First-principles data

Within r²SCAN, orthorhombic Na2PdS2 [Cmc2_1, No. 36] is found to have a cell volume of 396.5 Å³, a number of atoms in the cell of 20 and a volume per atom of 19.82 Å³.

tetragonal Al3Ru2 [I4/mmm, No. 139] was studied in r²SCAN, where its cell volume equals 135.1 Å³ and its number of formula units Z equals 2.

monoclinic MoS4Ta [Cm, No. 8] was studied in r²SCAN, where its cell volume (Z = 2) equals 234.6 Å³.

CsHoZnTe3 [Cmcm] was studied in LDA, where its cell volume (24 atoms) equals 791.0 Å³.

Within r²SCAN, TaP [Fm-3m] is found to have a cell volume of 128.5 Å³, a number of atoms in the cell of 8 and a volume per atom of 16.06 Å³.

rhombohedral Co4NiRuTi2 [R-3m, No. 166] was studied in PET-OMat-S (machine-learned potential), where its cell volume (hexagonal axes) equals 299.1 Å³ and its number of atoms in the cell equals 24.

Within PBEsol, triclinic Hg2SSe [P1, No. 1] is found to have a cell volume of 217.9 Å³, a number of formula units Z of 2 and a volume per atom of 27.24 Å³.

rhombohedral CHf5 [R-3m, No. 166] was studied in HSE06+D3(BJ), where its cell volume (hexagonal axes, Z = 3) equals 341.2 Å³.